Simulation summary

Task: estimate the DFT (r2SCAN) result for AgMn2S4 (silver manganese sulfide) [P2/m].
Answer: volume of the unit cell 134.3 Å³, number of formula units Z 1 and volume per atom 19.18 Å³

Task: estimate the DFT (r2SCAN) result for NbRu intermetallic [Cmmm].
Answer: volume of the unit cell 126.2 Å³ and number of formula units Z 4